Computed values

[Boltzmann equation in r2SCAN+rVV10, with Sb's mass set to 74.9] ZnInSbSe (R3m, No. 160), temperature: 300, mass of: Sb, mass: 74.9: r²SCAN BTE mode-averaged phonon linewidth normalized by frequency at 300 K with mass substitution on one element = 3.86 %, coherence fraction κC/(κP + κC) at 300 K from r2SCAN BTE calculations with one element's mass modified = 2.45 %, four-phonon contribution to the total scattering rate of heat-carrying phonons at 300 K with one element's mass modified (BTE, r2SCAN) = 23.8 %, mean free path Λ50 at which the normalized cumulative κ_lat reaches 0.5 (r²SCAN BTE, one element's mass modified, T = 300 K) = 37.1 nm
[DFT (r2SCAN)] Al2Se3 (aluminum selenide) (Cc, No. 9) (remark: signs depend on the cell's orientation): e11 = 0.13 C/m2, e12 = 0.06 C/m2, e13 = -0.01 C/m2, e15 = 0.07 C/m2, e24 = 0.10 C/m2, e26 = 0.02 C/m2
[DFT (r2SCAN)] Ca2Ni4AlSi3 (P-4m2, No. 115): ħω_p = 4.61 eV, root mean square (RMS) electron velocity on the Fermi surface = 4.55 ×10⁵ m/s, bulk resistivity × electron mean free path = 10.9 ×10⁻¹⁶ Ω m², minimum unscreened plasma frequency = 3.78 eV, Drude plasma energy (maximum over directions) = 4.97 eV, resistivity–mean free path product along the best axis = 9.07 ×10⁻¹⁶ Ω m²
[DFT (r2SCAN)] IrGaGe2 (Cmcm, No. 63): 44 component of the elastic stiffness tensor in Voigt notation = 85.3 GPa, 55 component of the elastic stiffness tensor in Voigt notation = 52.8 GPa, 66 component of the elastic stiffness tensor in Voigt notation = 57.0 GPa
[the RPA on formation and cohesion (on r2SCAN's orbitals)] SbC2N2F5 (Cmcm): E_coh (RPA) = 4.10 eV per atom, RPA formation energy = -1.09 eV per atom
[DFT (r2SCAN)] Ca2PdO4 (Pbam): CBM effective mass = 1.50 m_0
[hybrid DFT (HSE06)] YSc5AlN7 (R3m, No. 160): calculated energy gap = 1.0 eV
[r2SCAN+rVV10] C6H4BO2Br (C2/c): ⟨q_Bader⟩(C) = 0.14 e, ⟨q_Bader⟩(H) = 0.08 e, ⟨q_Bader⟩(B) = 2.20 e, ⟨q_Bader⟩(O) = -1.37 e, ⟨q_Bader⟩(Br) = -0.63 e
[DFT (r2SCAN)] cubic vanadium carbide: reflectance at a wavelength of 450 nm = 55 %, reflectance at a wavelength of 550 nm = 62 %, reflectance at a wavelength of 633 nm = 50 %, reflectance at a wavelength of 650 nm = 52 %
[hybrid DFT (HSE06)] Ta2Fe3Ga (P63/mmc), (10-10) surface, 8.3 Å film (remark: doubtful: it includes the strain energy of another functional's geometry): E_surf = 2.4 J m⁻²
[hybrid DFT (HSE06)] Ag2InBS4 (I-4, No. 82), H in an interstitial position: (+/-) CTL above the VBM = 1.44 eV, (+/-) CTL below the CBM = 0.70 eV
[PBEsol+DMFT] fct iron platinum, +3% uniaxial strain along [100], other dimensions held: largest long-lived d-shell local moment in the paramagnetic state = 2.753 μ_B, highest instantaneous on-site magnetic moment of the d electrons = 2.929 μ_B
[DFT (r2SCAN)] Ba2PdZn7 (P-4m2): mean atomic volume = 22 Å^3/atom
[DFT-PBEsol] Mn3B2 (P4/mbm): EPC constant λ for minority-spin electrons = 0.47, transport EPC parameter in the minority spin channel = 0.47
[r2SCAN with HSE06 band edges] Ca3Al2P4 (C2/c, No. 15), Al antisite on the Ca site, site 4e at 0 0.1 0.25: unpaired electron count at charge +1 = 0.00, unpaired electron count at charge 0 = 1, unpaired electron count at charge -1 = 0.00
[r2SCAN+rVV10] Ca2MgSbAs (Cmc21), at 600 K: frequency at which the normalised accumulated lattice thermal conductivity reaches 50% = 46 1/cm, frequency at which the normalised accumulated lattice thermal conductivity reaches 90% = 114 1/cm
[r2SCAN + SOC] La2ReO5 (I4/m), holes (remark: The undoped crystal's own electrons and holes change the coefficient by 10 μV/K or more up to 10¹⁹ per cm³ at 900 K, and the second set's often at heavier doping and lower temperature too. Those values hang on the gap, and on giving electrons and holes the same relaxation time. r2SCAN usually makes a gap too narrow. HSE06 gives these bands a gap of 1.98 eV): peak τ-scaled power factor σS²/τ at 300 K = 14 ×10¹⁰ W/(m K² s), peak τ-scaled power factor σS²/τ at 600 K = 17 ×10¹⁰ W/(m K² s), peak τ-scaled power factor σS²/τ at 900 K = 18 ×10¹⁰ W/(m K² s)
[r2SCAN+rVV10 shifted to the HSE06 gap] C5H6O6U (P2_1/c, No. 14): n(0) = 1.70, high-frequency dielectric constant = 2.89, index of refraction at 589 nm = 1.73, long-wavelength birefringence = 0.044, birefringence Δn at 589 nm = 0.049, Vd = 39
[TPSSh] ordered Ba0.25Sr0.5Ca0.25Se (Cmmm, No. 65), +0.75% biaxial strain in the (010) plane: calculated lowest direct bandgap = 2.755 eV
[DFT (r2SCAN)] LaY2Pt2AgIn3 (Amm2, No. 38): principal component of the electric field gradient at the silver site = 4.42 ×10²¹ V/m², EFG asymmetry (Ag) = 0.16
[DFT (r2SCAN)] MgCd3Zn2Te6 (P3m1): mean atomic volume = 33 Å^3/atom
[DFT (r2SCAN)] BaAl4Sb2O12 (I4/m), at 600 K: cubic force at classical thermal amplitudes (% of harmonic) = 16, percentage contribution of four-phonon processes to the scattering of heat-carrying phonons = 7, 100 × κC/(κP + κC) = 19
[GW (G0W0 from HSE06)] MgLa2TiO6 (R-3, No. 148): calculated lowest direct bandgap = 5.828 eV
[r2SCAN+rVV10] BaLaAuSe3 (Cmcm, No. 63): principal component of the electric field gradient at the barium site = -2.70 ×10²¹ V/m², EFG asymmetry (Ba) = 0.52, magnitude of the Ba quadrupole coupling constant = 15.4 MHz, position of the highest-frequency peak in the barium NQR spectrum = 8.03 MHz, principal component of the electric field gradient at the lanthanum site = 3.32 ×10²¹ V/m², EFG asymmetry (La) = 0.37